Simulation summary

Sr2ScTaO6 (P4/mmm); DFT-PBE; volume of the conventional unit cell (Z = 1) 136.6 Å³
O₈P₂Te (Pnnm); PET-OMAD-S (machine-learned potential); unit cell volume 281.5 Å³; number of atoms in the cell 22
TlSe-type GaInTe₂; rev-vdW-DF2; unit-cell volume 478.9 Å³; number of formula units Z 4
CaSe₃ (Aea2); MACE-MPA-0 (machine-learned potential); cell volume V 435.5 Å³; number of formula units Z 4; volume per atom 27.22 Å³
orthorhombic-I HfO2 (Pbca); DFT-PBEsol; volume of the conventional unit cell 262.6 Å³; number of formula units Z 8
BiI3-type vanadium tribromide; r²SCAN+rVV10; conventional cell volume (hexagonal axes) 655.2 Å³; number of atoms in the cell 24
CdPRb (P6₃/mmc); HSEsol; cell volume V (Z = 2) 175.3 Å³
Zr3TaN2 (Cmcm); DFT-PBEsol; cell volume V (24 atoms) 360.3 Å³; volume per atom 15.01 Å³
Al₂NiS₄ (Imma); DFT-r2SCAN; volume of the unit cell 489.4 Å³; number of formula units Z 4
4H-stannic sulfide; PBE+D3(BJ); cell volume 135.5 Å³; number of formula units Z 2
BiSeI (Pnma); HSE06+D3; unit cell volume 366.1 Å³; number of atoms in the cell 12; volume per atom 30.51 Å³
As₂BaBe₂ (I4/mmm); MACE-MPA-0 (machine-learned potential); cell volume (10 atoms) 203.8 Å³; volume per atom 20.38 Å³
Be2OF2 (P-6m2); DFT-r2SCAN; unit cell volume (Z = 3) 130.7 Å³
β-germanium(II) telluride; r²SCAN+rVV10; unit-cell volume (Z = 4) 210.1 Å³; volume per atom 26.26 Å³
AuBCa₂ (R3m); rSCAN; unit cell volume (hexagonal axes, Z = 3) 307.5 Å³
SnGeS2Se2 (P2/m); rev-vdW-DF2; unit-cell volume 141.9 Å³; number of atoms in the cell 6
AsCdGe₂P₃Zn (P1); DFT-PBEsol; volume of the unit cell 172.3 Å³; number of formula units Z 1; volume per atom 21.54 Å³
Ag3Pd3Sn2 (Pm); DFT-PBEsol; unit-cell volume 133.8 Å³; number of formula units Z 1
zinc blende gallium monoarsenide; DFT-PBE; unit cell volume (8 atoms) 192.0 Å³; volume per atom 24.00 Å³
AgAlF₅InO (Imma); r²SCAN+rVV10; unit cell volume (Z = 4) 526.7 Å³
CsLuO₂ (P6₃/mmc); DFT-HSE06; conventional cell volume (Z = 2) 141.7 Å³; volume per atom 17.71 Å³
Al₅C₃O (P6₃mc); DFT-r2SCAN; conventional cell volume (18 atoms) 206.6 Å³; volume per atom 11.48 Å³
Rh2CdPb2Ge (Fmm2); DFT-PBE; conventional cell volume 497.9 Å³; number of atoms in the cell 24; volume per atom 20.74 Å³
zinc blende ZnTe; RPBE; volume of the conventional unit cell (8 atoms) 247.6 Å³
Zr4Nb4Si8Sb4Se3S (P4mm); DFT-PBEsol; unit cell volume (24 atoms) 426.5 Å³
Mn₅Ni (P6̄2m); DFT-HSE06; conventional cell volume 60.65 Å³; number of atoms in the cell 6; volume per atom 10.11 Å³
Ag₃Mg₂Sr (P6/mmm); DFT-r2SCAN; volume of the unit cell 136.6 Å³; number of atoms in the cell 6
As₄Ga₂SnZn (I4̄2m); DFT-r2SCAN; cell volume (16 atoms) 384.0 Å³
AlHf (P4/mmm); DFT-r2SCAN; unit cell volume (Z = 1) 37.18 Å³; volume per atom 18.59 Å³
CNbSe₂Ta (C2/m); rVV10; volume of the conventional unit cell 358.5 Å³; number of formula units Z 4
ZnSnPAs (I212121); DFT-PBE; unit cell volume 395.5 Å³; number of formula units Z 4
GeN₃Sr₃ (R3̄); PET-MAD-S 1.6 (machine-learned potential); unit cell volume (hexagonal axes, 42 atoms) 792.7 Å³; volume per atom 18.87 Å³